Crystal & Symmetry & Case & Functional & Result \\
\hline
AsGa$_4$Sb$_3$ & P$\bar{4}$3m & $\mathrm{O_{As}}$ defect & r2SCAN+rVV10 with HSE06 band edges & E(+/0) - E$_{VBM}$ 0.23 eV; E$_{CBM}$ - E(+/0) 0.24 eV; E(0/−) - E$_{VBM}$ 0.30 eV; E$_{CBM}$ - E(0/−) 0.17 eV \\
Br$_8$Cd$_2$CsMn & P$\bar{1}$ & - & r2SCAN+U+rVV10 & electric field gradient V$_{zz}$ at Mn -0.74 ×10²¹ V/m²; manganese electric field gradient (EFG) asymmetry parameter 0.16; abs(C$_Q$) for Mn 5.89 MHz; maximum manganese nuclear quadrupole resonance (NQR) frequency 1.76 MHz \\